First-principles data

Formula, Space group, Method, Compression modulus [GPa]
Au2CaSn, "P63/mmc, hexagonal", r2SCAN, 74